{"formula": "Ag2MgGeTe4", "sg": "I-4, No. 82", "case": "temperature: 300", "xc": "Boltzmann equation in r²SCAN", "average lattice thermal conductivity at 300 K (r2SCAN) [W/(m K)]": 1, "r2SCAN BTE phonon thermal conductivity κph in the direction of poorest heat conduction at 300 K [W/(m K)]": 1.03, "highest-to-lowest directional ratio of lattice thermal conductivity κl at 300 K obtained by solving the BTE with r2SCAN force constants": 1.05, "average frequency-normalised phonon linewidth at 300 K (Boltzmann transport, r2SCAN) [%]": 4.04, "fraction of the phonon thermal conductivity carried by interband tunneling at 300 K (r2SCAN BTE) [%]": 7.54}
{"formula": "lanthanum yttrium oxide", "sg": "P3m1, No. 156", "case": "temperature: 300", "xc": "Boltzmann equation in r²SCAN", "average lattice thermal conductivity at 300 K (r2SCAN) [W/(m K)]": 4.29, "r2SCAN BTE phonon thermal conductivity κph in the direction of poorest heat conduction at 300 K [W/(m K)]": 4.15, "highest-to-lowest directional ratio of lattice thermal conductivity κl at 300 K obtained by solving the BTE with r2SCAN force constants": 1.10, "average frequency-normalised phonon linewidth at 300 K (Boltzmann transport, r2SCAN) [%]": 3.87, "fraction of the phonon thermal conductivity carried by interband tunneling at 300 K (r2SCAN BTE) [%]": 7.25}
{"formula": "InAl2P3", "sg": "Cmc21, No. 36", "case": "temperature: 300", "xc": "Boltzmann equation in r²SCAN", "average lattice thermal conductivity at 300 K (r2SCAN) [W/(m K)]": 26.83, "r2SCAN BTE phonon thermal conductivity κph in the direction of poorest heat conduction at 300 K [W/(m K)]": 25.87, "highest-to-lowest directional ratio of lattice thermal conductivity κl at 300 K obtained by solving the BTE with r2SCAN force constants": 1.08, "average frequency-normalised phonon linewidth at 300 K (Boltzmann transport, r2SCAN) [%]": 0.50, "fraction of the phonon thermal conductivity carried by interband tunneling at 300 K (r2SCAN BTE) [%]": 0.00}
{"formula": "Cs4Sn2Br3Cl9", "sg": "P4mm, No. 99", "case": "temperature: 300", "xc": "Boltzmann equation in r²SCAN", "average lattice thermal conductivity at 300 K (r2SCAN) [W/(m K)]": 0.39, "highest-to-lowest directional ratio of lattice thermal conductivity κl at 300 K obtained by solving the BTE with r2SCAN force constants": 1.18, "average frequency-normalised phonon linewidth at 300 K (Boltzmann transport, r2SCAN) [%]": 6.48, "fraction of the phonon thermal conductivity carried by interband tunneling at 300 K (r2SCAN BTE) [%]": 25.34}